compound	symmetry	method	result
As₃Bi₃Nb₄Ta₂	Cm, #8	PBEsol	unit cell volume 474.3 Å³; number of formula units Z 2
BiO₄Sc	P2/c, #13	r2SCAN	unit-cell volume 151.6 Å³; number of atoms in the cell 12
Co2FeAl	Fm-3m	r2SCAN+rVV10	volume of the conventional unit cell (16 atoms) 179.8 Å³
Br₅In₄Na	Pmma, #51	r2SCAN+rVV10	unit cell volume 608.8 Å³; number of atoms in the cell 20
HgPbSe₂	P-6m2, #187	rVV10	unit cell volume 292.1 Å³; number of formula units Z 2
Ba₂P	Fm-3m, #225	PET-OMAD-S (machine-learned potential)	cell volume V 435.2 Å³; number of atoms in the cell 12
Al₆AsPS₄	C2/m, #12	r2SCAN	cell volume V (24 atoms) 410.9 Å³
CdHfO₆Sc₂	P-6m2, #187	SevenNet-l3i5 (machine-learned potential)	cell volume V 135.1 Å³; number of atoms in the cell 10; volume per atom 13.51 Å³
Ge13Sn3	R3m	r2SCAN	unit cell volume (hexagonal axes, 48 atoms) 1204 Å³
AlCl₆InV	P-31c, #163	r2SCAN+U+rVV10	unit-cell volume 473.2 Å³; number of atoms in the cell 18
Bi₃Cl₁₀O₁₀Y₇	Pm, #6	PBE0	conventional cell volume 586.5 Å³; number of atoms in the cell 30
Hf₂MoS₆	R-3, #148	rVV10	conventional cell volume (hexagonal axes, Z = 3) 578.6 Å³